Crystal, Space group, System, Theory, Remark, Highest phonon wavenumber at q = 0 (without LO–TO splitting) [1/cm]
TaPd, P4/mmm, -, PET-OMat-S (machine-learned potential), without LO-TO splitting, 170
Ag5Pd5Sn2, Pmm2, ordered Pmm2 structure with 58% unlike-atom pairs, MACE-MPA-0 (machine-learned potential), without LO-TO splitting, 170
SmMoO4Cl, C2/m, -, DFT (r2SCAN), without LO-TO splitting, 965
Pt3Zn2Al, Cmmm, -, PET-OMat-S (machine-learned potential), without LO-TO splitting, 323